DFT results

Cs2TiSnMo2O8(AsO4)2 in P-1, temperature: 300 by Boltzmann equation in the hybrid HSE06 => mean width of the phonons, as a share of their frequency, at 300 K by the Boltzmann equation in HSE06 15.29 %